Formula  Symmetry  Method  Result
SrYAlSe4  P21/m  r²SCAN+rVV10  electric field gradient (EFG) Vzz at strontium nuclei -3.62 ×10²¹ V/m²; η of the EFG at Sr 0.58; magnitude of the Sr quadrupole coupling constant 26.7 MHz; highest pure quadrupole resonance frequency of strontium 4.33 MHz; electric field gradient (EFG) Vzz at yttrium nuclei 6.93 ×10²¹ V/m²; η of the EFG at Y 0.71
Ti4CuC3  P63/mmc  DFT (r2SCAN)  electric field gradient (EFG) Vzz at copper nuclei -2.60 ×10²¹ V/m²; η of the EFG at Cu 0.00; magnitude of the Cu quadrupole coupling constant 13.8 MHz; highest pure quadrupole resonance frequency of copper 6.92 MHz
Ti₂VC₂  Cmcm  DFT (r2SCAN)  electric field gradient (EFG) Vzz at titanium nuclei 3.42 ×10²¹ V/m²; η of the EFG at Ti 0.08; magnitude of the Ti quadrupole coupling constant 20.4 MHz; highest pure quadrupole resonance frequency of titanium 4.37 MHz; electric field gradient (EFG) Vzz at vanadium nuclei -4.55 ×10²¹ V/m²; η of the EFG at V 0.38
BaCu2Sb2  I4/mmm  DFT (r2SCAN)  electric field gradient (EFG) Vzz at barium nuclei 0.42 ×10²¹ V/m²; η of the EFG at Ba 0.00; magnitude of the Ba quadrupole coupling constant 2.37 MHz; highest pure quadrupole resonance frequency of barium 1.19 MHz; electric field gradient (EFG) Vzz at copper nuclei -0.64 ×10²¹ V/m²; η of the EFG at Cu 0.00